Computed values

## orthorhombic CoGd2BaO5 (Immm)
r2SCAN+U results
convex hull distance ΔE_hull: 0.0 meV/atom
density ρ: 7.65 g/cm^3

## triclinic Si3B22C4 (P1)
r2SCAN meta-GGA results
shear modulus: 193 GPa
Young's modulus: 447 GPa

## tetragonal MgScY2 (P4/mmm)
r2SCAN meta-GGA results
average imaginary part of the interband relative permittivity (800–2500 nm): 34

## orthorhombic Al4CrHf (Pmma)
r2SCAN meta-GGA results
principal EFG component Vzz at the Hf site: 16.2 ×10²¹ V/m²
η of the EFG at Hf: 0.96
magnitude of the Hf quadrupole coupling constant: 1323 MHz
highest Hf NQR frequency: 255 MHz
principal EFG component Vzz at the Cr site: -1.06 ×10²¹ V/m²
η of the EFG at Cr: 0.92

## P21/m Pt6Si5(001) on Pm-3m HoRh(110)
r2SCAN+rVV10 results
ideal work of separation: 3.64 J/m2
smallest cross-interface atomic separation: 2.42 Å
contact potential difference (CPD): 1.41 eV

## FePt2Ga (I4/mmm)
vdW-DF-C09 results
density of states N(E) averaged over approximately EF ± 0.2 eV: 0.845 states/eV per atom
average vF: 2.877 10⁵ m/s
spin polarisation of the electronic states near the Fermi level: -71.48 %
maximum local spin moment: 2.840 μ_B

## monoclinic InTl2NaI4 (P2/m)
r2SCAN+rVV10 results
calculated smallest direct band-gap energy Eg,dir: 1.68 eV
calculated band gap in the presence of spin-orbit coupling: 1.40 eV

## cubic Ca3SnO(100)/rhombohedral B(01-12) interface
r2SCAN+rVV10 results
ideal work of separation: 1.93 J/m2
smallest cross-interface atomic separation: 1.43 Å